First-principles data

* Rb3GaCr2Cl9 (P-3m1): r2SCAN+U+rVV10 net magnetic moment 0.0 μB/atom
* KCu2NbSe4 (Ama2), fluorine on the selenium site (F_{Se}), 4b site (0.25, 0.29, 0.49): r2SCAN+rVV10 with HSE06 band edges emission width at 300 K (hole capture at charge 0) 0.37 eV
* AgBiS2 (R-3m), electrons: HSE06+SOC highest power factor over relaxation time (with a coefficient of at least 100 microvolt per K, 900 K) 22 ×10¹⁰ W/(m K² s)
* stannite Ag2ZnSnS4: r²SCAN largest shear thickness coupling k2 3.0 %, largest clamped film e31f 0.30 C/m², largest harvesting figure 1.0 GPa
* Al2SiS (I-42d): r²SCAN mean Bader basin volume (Al) 7.8 Å³, mean Bader basin volume (Si) 39.0 Å³, mean Bader basin volume (S) 32.0 Å³
* CaFe2Si3 (Cmcm): r2SCAN+SOC magnetic anisotropy constant 0.072 MJ/m³, magnetic anisotropy energy 0.020 meV per magnetic atom
* AgNb(PO4)2 (C2/m): r²SCAN hole mass (at 2° from the normal to the ab plane) 4.9 m_e, hole mass (at 2° from a) 10 m_e, hole mass (along b) 20 m_e
* Bi2InS4I (C2/m): HSE06 theoretical smallest direct gap 2.349 eV
* Sr2PtAu3Zn4 (P-4m2): r²SCAN unscreened plasma energy of free electrons 5.17 eV, least unscreened plasma energy over polarisations 3.64 eV, lowest plasmon 10.49 eV, plasmonic quality −ε1/ε2 at 633 nm 0.87, sunlight absorbed by an opaque piece 28 %, daylight through a 10 nm film 31 %
* NpB12 (Fm-3m): r²SCAN largest atomic moment 3.10 μB, magnetisation 0.41 T, size of the spin polarisation at Fermi level 56 %, lead of parallel spins over the best other order 23 meV per magnetic atom
* TlCl2 (I41/a): r2SCAN+rVV10 electron mass (in the ab plane) 1.1 m_e, electron mass (along c) 2.0 m_e
* V2Co9Ga (P4/mmm): r²SCAN field gradient Vzz (V) 0.70 ×10²¹ V/m², field gradient's asymmetry (V) 0.00, quadrupole coupling size (V) 0.885 MHz, highest NQR line (V) 0.190 MHz, field gradient Vzz (Ga) 0.83 ×10²¹ V/m², field gradient's asymmetry (Ga) 0.00